Computed values

According to r²SCAN+rVV10, a NbIr3(110)/HfC(100) stack has a work of separation of 3.60 J/m², a shortest distance across of 2.10 Å and a contact potential of 0.48 eV.

According to r²SCAN+rVV10, a 4H SiC(0001)A/AlGaN2(010) [wurtzite (10-10)] stack, fit 4 has a work of separation of 3.92 J/m², a shortest distance across of 1.79 Å and an interface dipole of -0.304 eV.

According to r²SCAN+rVV10, the TiO2(101) (rutile structure)–Al(001) interface (remark: this method failed its lab check) has a work of separation of 1.37 J/m², a work of adhesion (at most twice the metal's surface energy) of 1.37 J/m² and a contact angle of 82 degrees.

According to r²SCAN+rVV10, a ZrOS(110)/Sb2Se3(100) stack has a work of separation of 0.41 J/m², a shortest distance across of 2.80 Å and an interface dipole of 0.63 eV.

According to r²SCAN+rVV10, P63/mmc NiAs(10-10) on Fd-3m Ge(111) (remark: this method failed a lab check: work of separation) has a work of separation of 1.51 J/m².

According to r²SCAN+rVV10, P4/mmm MnIr(110) on P-6m2 InSe(0001) (remark: this method failed a lab check: work of separation) has a work of separation of 1.25 J/m².

According to r²SCAN+rVV10, an InSe(0001) (P63/mmc)/BaMg2P2(0001) stack has a work of separation of 0.33 J/m², a shortest distance across of 2.85 Å and an interface dipole of 0.17 eV.

At the r²SCAN+rVV10 level, a KAgO(211)/CaGe2O5(10-1) stack shows a work of separation of 0.88 J/m², a shortest distance across of 1.72 Å and an interface dipole of -3.76 eV.

According to r²SCAN+rVV10, P-3m1 MgBr2(0001) on C2/m In2Ge2O7(010) has a work of separation of 0.328 J/m², a shortest distance across of 2.90 Å and an interface dipole of -0.628 eV.

According to r²SCAN+rVV10, a monoclinic MoO2(010)/Hf2Ge(112) stack has a work of separation of 3.46 J/m², a shortest distance across of 1.98 Å and a contact potential of 2.55 eV.

At the r²SCAN+rVV10 level, an InSe(0001) (P-6m2)/Bi2Se3(0001) stack shows a work of separation of 0.274 J/m², a shortest distance across of 3.74 Å and an interface dipole of -0.0102 eV.

At the r²SCAN+rVV10 level, I-43d Bi4Ge3O12(100) on I-42m Cu2WS4(001) shows a work of separation of 0.26 J/m² and a shortest distance across of 1.94 Å.

According to r²SCAN+rVV10, a HoS(100)/Ca3BN3(110) stack (remark: this method failed a lab check: work of separation) has a work of separation of 0.93 J/m².

According to r²SCAN+rVV10, the B-terminated MgB2(10−14) (aluminium diboride type)–Cu(111) interface has a work of separation of 2.42 J/m², a work of adhesion (at most twice the metal's surface energy) of 2.42 J/m², a contact angle of 72 degrees and a spacing of 0.98 Å.

At the r²SCAN+rVV10 level, an YPt3(111)/PtCoO2(0001) stack shows a work of separation of 5.08 J/m², a shortest distance across of 2.78 Å and a contact potential of -0.97 eV.

At the r²SCAN+rVV10 level, the ZnO(10−10) (wurtzite type)–Ir(001) interface (remark: this method failed a lab check: a work of adhesion's change between two substrates) shows a work of separation of 2.28 J/m², a work of adhesion (at most twice the metal's surface energy) of 2.28 J/m² and a contact angle of 111 degrees.